Q: What does r2SCAN+rVV10 give for AlScDy3S7 in P63?
A: The majority-minus-minority spin polarisation of the current is 0.00 %, the root mean square Fermi velocity is 1.80 10⁵ m/s, the ħω_p (minimum over directions) is 0.63 eV, the ρλ product is 64.4 10⁻¹⁶ Ω m², the ρλ along the best axis is 30.1 10⁻¹⁶ Ω m² and the resistivity times electron mean free path along the axis where the product is largest is 150.4 10⁻¹⁶ Ω m².

Q: What does r2SCAN give for Ta3Mo in Fm-3m?
A: The majority-minus-minority spin polarisation of the current is 0.00 %, the ħω_p (minimum over directions) is 8.36 eV, the largest plasma energy ħω_p along any direction is 8.36 eV, the ρλ product is 5.0 10⁻¹⁶ Ω m², the ρλ along the best axis is 5.0 10⁻¹⁶ Ω m² and the resistivity times electron mean free path along the axis where the product is largest is 5.0 10⁻¹⁶ Ω m².